| compound | symmetry | case | method | work function φ [eV] | measured |
|---|---|---|---|---|---|
| HfGe | Immm | (011) surface | DFT-r2SCAN | 3.7 | - |
| (101) CaPd2Ge2 surface | I4/mmm | top layer Pd, then Ge | DFT-r2SCAN | 4.8 | - |
| (110) ScCu4Sn surface | F-43m | top layer ScCu2Sn, then 2 Cu | DFT-r2SCAN | 4.0 | - |
| (210) CoAs surface | Pnma | - | DFT-r2SCAN | 5.0 | - |
| (001) ordered NiGe0.75Si0.25 surface | Pm | top layer Ge, then Ni, Ni and Si | DFT-r2SCAN | 4.6 | - |
| SnGe | P63mc | (10-11) surface, ending in Sn over Ge | DFT-r2SCAN | 4.8 | - |
| BaCe2FeS5 | I4/mcm | (101) surface, ending in half a plane of S over S, Ce and S | DFT-r2SCAN | 4.6 | - |
| NiAs-type CrSb | P63/mmc | (0001) surface, ending in half a plane of Cr over Sb | DFT-r2SCAN | 3.7 | - |
| (111) Ni2HfGa surface | Fm-3m | top layer Ni, then Ga | DFT-r2SCAN | 4.2 | - |
| (001) Zr4Sb2O surface | I4/mmm | - | DFT-r2SCAN | 3.3 | - |
| SrAgGa6 | P4/mmm | (101) surface, ending in Ga over 2 Ga | DFT-r2SCAN | 4.4 | - |
| (01-12) Hf2RhAl3 surface | R-3m | top layer 2 Al, then Hf | DFT-r2SCAN | 4.4 | - |
| (01-12) Zr8C5N3 surface | R-3m | top layer Zr4C3N, then Zr4C2N2 | DFT-r2SCAN | 3.1 | - |
| (103) Cu2BeGeTe4 surface | I-4 | top layer Te, then Cu, Te and Ge | r2SCAN+rVV10 | 5.2 | - |
| (11-22) AlB2-type ZrB2 surface | - | - | DFT-r2SCAN | 3.7 | ZrB2 (P6/mmm): work function 3.74 eV (298 K) |
| ScNi2Pd4 | Cmmm | (151) surface | DFT-PBEsol | 4.6 | - |